Simulation summary

Within DFT-r2SCAN, VCr2Cu in P21/m is found to have a unit cell volume of 507.6 Å³ and a number of atoms in the cell of 40.
WCuBa2O6 in I4/mmm was studied in DFT-r2SCAN, where its unit cell volume equals 269.8 Å³ and its number of formula units Z equals 2.
Ti2Hf2P in P-3m1 was studied in LAK, where its unit cell volume (Z = 1) equals 99.31 Å³.
SnCu6Sr2 in C2/m was studied in PET-OMat-S (machine-learned potential), where its unit cell volume equals 343.1 Å³ and its number of formula units Z equals 2.
ZnKCsSiTe4 in I222 was studied in PET-OMat-S+D3(BJ) (machine-learned potential), where its unit cell volume (Z = 2) equals 533.5 Å³.
TiCoAl2 in Pmn21 was studied in PET-OMat-S (machine-learned potential), where its unit cell volume equals 112.5 Å³ and its number of atoms in the cell equals 8.
ZrPt2Ga in P63/mmc was studied in DFT-r2SCAN, where its unit cell volume equals 137.7 Å³ and its number of formula units Z equals 2.
Al3CuAg in P3m1 was studied in DFT-PBE, where its unit cell volume equals 82.71 Å³ and its number of atoms in the cell equals 5.
CaGeAs2O8 in C2/m was studied in AM05, where its unit cell volume (Z = 2) equals 302.4 Å³ and its volume per atom equals 12.60 Å³.
fcc cobalt monohydride was studied in DFT-PBE, where its unit cell volume (8 atoms) equals 50.86 Å³.
CdMg5Te6 in Pm was studied in DFT-HSE06, where its unit cell volume equals 408.2 Å³ and its number of atoms in the cell equals 12.
Within r2SCAN+D3, pseudobrookite-type magnesium dititanate is found to have a unit cell volume of 360.0 Å³ and a number of formula units Z of 4.